DFT results

Ga4HgAs4Se in R3m, free holes; HSE06 + spin-orbit coupling; Seebeck coefficient at 300 K (doping 1e+18 per cm³): 364 μV/K; Seebeck coefficient at 300 K (doping 1e+19 per cm³): 194 μV/K; Seebeck coefficient at 300 K (doping 1e+20 per cm³): 86 μV/K; Seebeck coefficient at 300 K (doping 1e+21 per cm³): 36 μV/K